DFT results

According to DFT (r2SCAN), Er2Pt (Pnma) has a shortest Er–Pt bond length of 2.78 angstrom. At the DFT (r2SCAN) level, ordered Nb2In0.5Ga0.5B (P-6m2, No. 187) shows a shortest Nb–B bond length of 2.24 angstrom, a shortest Nb–Ga bond length of 2.83 angstrom and a shortest Nb–In bond length of 3.04 angstrom. According to DFT (r2SCAN), LiMgSbO4 (Imma) has a shortest Sb–O bond length of 1.94 angstrom, a shortest Li–O bond length of 1.99 angstrom and a shortest Mg–O bond length of 2.07 angstrom. At the DFT (r2SCAN) level, Al22Mo5 (Fdd2, No. 43) shows a shortest Mo–Al bond length of 2.62 angstrom and a closest Al–Al contact distance of 2.63 angstrom. According to DFT (r2SCAN), NdAlH6 (R-3m) has a shortest Al–H bond length of 1.72 angstrom and a shortest Nd–H bond length of 2.38 angstrom. According to DFT (r2SCAN), Ag5Ga4 (I4/mmm) has a closest Ag–Ag contact distance of 2.82 angstrom and a shortest Ag–Ga bond length of 2.82 angstrom. At the DFT (r2SCAN) level, Rh7Zr4Si6 (Im-3m, No. 229) shows a shortest Rh–Si bond length of 2.47 angstrom and a shortest Zr–Rh bond length of 2.84 angstrom. According to r²SCAN+rVV10, NpKH2Cl8 (P-1, No. 2) has a shortest H–Cl bond length of 1.30 angstrom, a shortest Np–Cl bond length of 2.50 angstrom and a shortest K–Cl bond length of 3.22 angstrom. According to DFT (r2SCAN), Cu4SBr3 (Pmn21, No. 31) has a shortest Cu–S bond length of 2.17 angstrom and a shortest Cu–Br bond length of 2.47 angstrom. According to r²SCAN+rVV10, Sn2K3Br7 (I4/mmm, No. 139) has a shortest Sn–Br bond length of 2.83 angstrom and a shortest K–Br bond length of 3.17 angstrom. At the DFT (r2SCAN) level, ordered Sr0.25Ca0.75Al2 (R3m, No. 160) shows a closest Al–Al contact distance of 2.82 angstrom, a shortest Ca–Al bond length of 3.30 angstrom and a shortest Sr–Al bond length of 3.34 angstrom. At the DFT (r2SCAN) level, IrLaP (P213, No. 198) shows a shortest Ir–P bond length of 2.31 angstrom and a shortest La–P bond length of 2.98 angstrom. At the DFT (r2SCAN) level, GaNiCaSi (R3m, No. 160) shows a shortest Ni–Si bond length of 2.30 angstrom, a shortest Ni–Ga bond length of 2.51 angstrom and a shortest Ca–Si bond length of 3.06 angstrom. At the DFT (r2SCAN) level, Zn2Ca3Ge3 (Cmcm, No. 63) shows a closest Ge–Ge contact distance of 2.58 angstrom, a shortest Zn–Ge bond length of 2.58 angstrom, a shortest Ca–Ge bond length of 3.07 angstrom and a shortest Ca–Zn bond length of 3.08 angstrom. According to DFT (r2SCAN), IrRuO4 (Cmmm, No. 65) has a shortest Ru–O bond length of 1.95 angstrom and a shortest Ir–O bond length of 1.96 angstrom. At the r²SCAN+rVV10 level, TaCsH2Cl8 (P-1, No. 2) shows a shortest H–Cl bond length of 1.30 angstrom, a shortest Ta–Cl bond length of 2.35 angstrom and a shortest Cs–Cl bond length of 3.57 angstrom. At the DFT (r2SCAN) level, Ag3Cl2F (I4/mmm, No. 139) shows a shortest Ag–F bond length of 2.37 angstrom and a shortest Ag–Cl bond length of 2.55 angstrom. According to DFT (r2SCAN), AlCuPdLa (R3m, No. 160) has a shortest Cu–Al bond length of 2.57 angstrom, a shortest Pd–Al bond length of 2.57 angstrom and a shortest La–Pd bond length of 2.99 angstrom. According to DFT (r2SCAN), Ca2CuSn (P4/mmm) has a shortest Ca–Cu bond length of 3.08 angstrom and a shortest Ca–Sn bond length of 3.31 angstrom. At the r²SCAN+rVV10 level, C14H16N2O (P-1, No. 2) shows a shortest H–N bond length of 1.03 angstrom, a shortest C–H bond length of 1.08 angstrom, a shortest C–O bond length of 1.24 angstrom, a shortest C–N bond length of 1.34 angstrom and a closest C–C contact distance of 1.36 angstrom. According to DFT (r2SCAN), SnB12H12 (C2/c, No. 15) has a shortest B–H bond length of 1.19 angstrom and a shortest Sn–H bond length of 2.37 angstrom. According to r²SCAN+rVV10, ZrSc2Tl2Se6 (C2/m, No. 12) has a shortest Zr–Se bond length of 2.69 angstrom, a shortest Sc–Se bond length of 2.70 angstrom and a shortest Tl–Se bond length of 3.23 angstrom. According to r²SCAN+rVV10, RbH3Se (Pmc21, No. 26) has a closest H–H contact distance of 0.75 angstrom, a shortest H–Se bond length of 1.48 angstrom and a shortest Rb–H bond length of 3.10 angstrom. At the r²SCAN+rVV10 level, Ba4Pt2Br (R-3m) shows a shortest Ba–Pt bond length of 3.11 angstrom and a shortest Ba–Br bond length of 3.48 angstrom. According to DFT (r2SCAN), Mo2YbNaO8 (I-4, No. 82) has a shortest Mo–O bond length of 1.78 angstrom, a shortest Yb–O bond length of 2.34 angstrom and a shortest Na–O bond length of 2.44 angstrom. According to DFT (r2SCAN), Ra2YRuO6 (Fm-3m) has a shortest Ru–O bond length of 1.97 angstrom, a shortest Y–O bond length of 2.25 angstrom and a shortest Ra–O bond length of 2.99 angstrom. According to DFT (r2SCAN), Ca3PtGe3 (C2/m) has a shortest Pt–Ge bond length of 2.53 angstrom, a closest Ge–Ge contact distance of 2.56 angstrom and a shortest Ca–Ge bond length of 3.06 angstrom. At the DFT (r2SCAN) level, In2Ba3F12 (P4/mbm, No. 127) shows a shortest In–F bond length of 2.11 angstrom and a shortest Ba–F bond length of 2.66 angstrom. According to DFT (r2SCAN), InRuEr2 (P4/mmm, No. 123) has a shortest Er–Ru bond length of 2.91 angstrom and a shortest Er–In bond length of 3.27 angstrom. According to r²SCAN+rVV10, Al2Sr2Ba (Cmc21, No. 36) has a closest Al–Al contact distance of 2.71 angstrom, a shortest Sr–Al bond length of 3.34 angstrom and a shortest Ba–Al bond length of 3.50 angstrom. According to DFT (r2SCAN), K2HgS2O8 (R-3m, No. 166) has a shortest S–O bond length of 1.45 angstrom, a shortest Hg–O bond length of 2.47 angstrom and a shortest K–O bond length of 2.53 angstrom. At the r²SCAN+U level, NiSeO2 (Pm, No. 6) shows a shortest Se–O bond length of 1.69 angstrom and a shortest Ni–O bond length of 1.90 angstrom.